First-principles data

| crystal | space group | case | functional | remark | substitution energy [eV] |
|---|---|---|---|---|---|
| tetragonal lanthanum niobate | - | point defect Zn_Nb, 1 in 10 | HSE06 | - | 12.18 |
| Hf2CSb | R-3m | N substituting for C, 1 in 7 | r2SCAN | - | -1.00 |
| Y₂Au₃Ga₄Al | #21 | point defect Zn_Ga (site 3 of 3), 1 in 12 | SevenNet-0 (machine-learned potential) | - | 0.11 |
| hexagonal germanium selenide | - | point defect Au_Ge (site 1 of 2), 1 in 16 | MS0 | doubtful: it includes the strain energy of another functional's geometry | 0.62 |
| Sc₄BiS₂ | #11 | point defect Sn_Bi, 1 in 4 | LDA | doubtful: it includes the strain energy of another functional's geometry | 0.19 |
| Ti₃ZnAl₂ | #123 | point defect Pb_Al, 1 in 18 | r2SCAN+rVV10 | - | 1.10 |
| Sc₄TiN₄ | #87 | point defect La_Sc, 1 in 16 | HSE06 | doubtful: it includes the strain energy of another functional's geometry | 3.05 |
| ordered Mg₀.₂₅Hg₀.₇₅S | #215 | point defect Au_Mg, 1 in 4 | r2SCAN | - | 4.17 |